{"formula": "(11-20) Cs4LiMgFe2(CN)12 surface", "sg": "R-3m, #166", "xc": "r2SCAN", "specific surface energy [J m⁻²]": 0.4}
{"formula": "potassium tetrathiomolybdate(VI) (K2MoS4)", "sg": "Pnma, #62", "xc": "r2SCAN+rVV10", "dE_g/dP [meV/GPa]": -77.6, "calculated dE_g/d ln V [eV]": 1.57, "calculated a_V (lowest direct gap) [eV]": 1.57, "bulk modulus under hydrostatic loading [GPa]": 20.3}
{"formula": "Sr3Ag2Bi4 intermetallic", "sg": "C2/m, #12", "xc": "r2SCAN+rVV10", "volume-normalized absorption cross section of a small nanosphere in water (400–700 nm) [μm²/μm³]": 15, "volume-normalized absorption cross section of a small nanosphere in water (700–1350 nm) [μm²/μm³]": 6.5}
{"formula": "Ti3CuAl2 intermetallic", "sg": "P2/m, #10", "case": "(0 0 1)-oriented surface, 20.5 Å slab", "xc": "vdW-DF3-opt2", "D(E) averaged from about 0.2 eV below to about 0.2 eV above E_F [states/eV per atom]": 1.104}
{"formula": "Al4PAs3", "sg": "Pmm2", "case": "-4.5% uniaxial strain along [001]", "xc": "PET-MAD-S 1.6 (machine-learned potential)", "volume per atom [Å3/atom]": 22}
{"formula": "amorphous Sn22.5Al9.2W2.4O65.9", "xc": "r2SCAN", "remark": "a learned potential made the glass", "static k value": 13.461}
{"formula": "Nb3TeI7", "sg": "P3m1, #156", "xc": "r2SCAN+rVV10", "total magnetic moment per atom [μB/atom]": 0.0}
{"formula": "TeSe4", "sg": "Cc", "case": "holes", "xc": "r2SCAN + SOC", "remark": "The undoped crystal's own electrons and holes change the coefficient by 10 μV/K or more up to 10¹⁸ per cm³ at 600 K and up to 10¹⁹ at 900 K, and the second set's often at heavier doping and lower temperature too. Those values hang on the gap, and on giving electrons and holes the same relaxation time. r2SCAN usually makes a gap too narrow. HSE06 gives these bands a gap of 1.09 eV", "thermoelectric power at 300 K and a carrier density of 1e+18 cm⁻³ [μV K⁻¹]": 560, "thermoelectric power at 300 K and a carrier density of 1e+19 cm⁻³ [μV K⁻¹]": 363, "thermoelectric power at 300 K and a carrier density of 1e+20 cm⁻³ [μV K⁻¹]": 173, "thermoelectric power at 300 K and a carrier density of 1e+21 cm⁻³ [μV K⁻¹]": 30}
{"formula": "NbCoSn intermetallic", "sg": "F-43m, #216", "case": "T = 600 K", "xc": "r2SCAN", "100 × F_cubic/F_harmonic at classical thermal displacements": 17, "percentage share of four-phonon interactions in the scattering of heat-conducting phonons": 6, "percentage contribution of tunneling to thermal conductivity": 1}
{"formula": "Ti4CN3", "sg": "Pm-3m, #221", "xc": "r2SCAN", "root-mean-square displacement of Ti along one axis at 0 K [Å]": 0.038, "root-mean-square displacement of C along one axis at 0 K [Å]": 0.049, "root-mean-square displacement of N along one axis at 0 K [Å]": 0.049}
{"formula": "Ca2GeTe3", "sg": "Immm", "xc": "r2SCAN+rVV10", "remark": "has imaginary modes", "min. phonon freq. (imag. as negative) [cm⁻¹]": -110, "highest lattice vibrational frequency [cm⁻¹]": 216, "zone-center wavenumber ν_LO of the highest longitudinal mode [cm⁻¹]": 215}
{"formula": "lead mercury selenide PbHgSe2", "sg": "C2/m, #12", "xc": "MACE-MPA-0 (machine-learned potential)", "G_H [GPa]": 10.41, "E_VRH [GPa]": 29.00, "Poisson's ratio from the Hill-averaged bulk and shear moduli": 0.393, "longitudinal acoustic velocity (polycrystalline average) [km/s]": 2.608, "aggregate shear-wave velocity V_S [km/s]": 1.095, "Debye temperature Θ_D from the average sound velocity [K]": 122.8}